La₂Sn₂O₇ pyrochlore | r2SCAN meta-GGA | bandgap (r2SCAN, SOC not included): 3.52 eV; vs observed: band gap = 4.5 eV (pyrochlore)
Zr5Ni2 in P-1 | DFT (PBEsol) | density of electronic states g(E) within roughly 0.4 eV on either side of the Fermi level: 1.185 states/eV per atom
SrBF₅ in Amm2 | G0W0+BSE | binding energy of the first direct exciton: 1.711 eV | energy of the lowest optically active exciton: 9.660 eV | refractive index at 589 nm including excitonic effects: 1.417
K2Na4Be2O5 in P42/mnm, N on O's site, site 8j at 0.23 0.23 0.36 | r2SCAN with HSE06 band edges | zero-phonon line energy E_ZPL for capture of a hole by the defect with charge -1: 3.18 eV | E_rel (h⁺ capture at q = -1): 0.86 eV | mean phonon energy ħω for hole capture at q = -1: 73 meV | HR factor S, lower limit (h⁺ capture, charge state -1): 11.7 | classical energy barrier for hole capture by multiphonon emission at charge -1: 1.57 eV | luminescence band maximum for radiative capture of a hole by the defect with charge -1: 2.32 eV
MgAgPt₃Si in R3m | HSE06 hybrid DFT | ΔHf: -0.71 eV atom⁻¹
CrMoSi₄C₆ in P3m1 | r2SCAN meta-GGA | frequency of the lowest Γ-point optical mode (negative values denote imaginary frequencies): 86.19 cm⁻¹
ordered Cd₀.₂Zn₀.₈S₀.₆Te₀.₄ in R3m, under 1 GPa | WC | calculated band gap: 0.38 eV
ZrNbCAs in P3̄m1 | r2SCAN meta-GGA | K0: 192 GPa
(0001)-oriented Mg₂VB₅ surface in R3̄m | r2SCAN meta-GGA | surface energy: 0.92 J m⁻²
ordered KMgAs₀.₅P₀.₅ in P4mm, C replacing As, under the most favorable growth conditions for the defect | r2SCAN+rVV10 with HSE06 band edges | energy of formation for net charge +1 with the electron chemical potential at the VBM: 2.11 eV | energy of formation for net charge 0 with the electron chemical potential at the VBM: 2.34 eV | energy of formation for net charge -1 with the electron chemical potential at the VBM: 3.52 eV
Zn₂CoO₄ in P4₁22, at a temperature of 600 K | r2SCAN+U | 50% thermal conductivity accumulation frequency: 56 cm⁻¹ | 90% thermal conductivity accumulation frequency: 100 cm⁻¹
Bi2GeSe5 in P21/c | r2SCAN+rVV10 | ΔHf: -0.30 eV atom⁻¹
PbY₆O₁₂ in P1̄ | r2SCAN meta-GGA | dNN(Pb–O): 2.13 Å | dNN(Y–O): 2.20 Å
LiSr₂CoN₂ in P4₂/mnm, at a temperature of 600 K | r2SCAN meta-GGA | median MFP of heat-carrying phonons: 17 nm | median phonon group velocity (heat-carrying modes): 2.4 km/s | thermal-conductivity-weighted median phonon lifetime: 7.4 ps
Ta₄PtC₄ in I4/m | DFT (PBEsol) | ρ: 14.64 g/cm³ | E_compound − E_competing phases: 238 meV/atom | total density of states (TDOS) at EF: 0.30 per eV per atom
alpha-AgI₃O₈, Cu at an interstitial site | r2SCAN with HSE06 band edges | (+1/+2) double donor level above the valence band: 0.95 eV | (+1/+2) double donor level below the conduction band: 2.78 eV | (-1/+1) transition level above the valence band: 2.13 eV | (-1/+1) transition level below the conduction band: 1.59 eV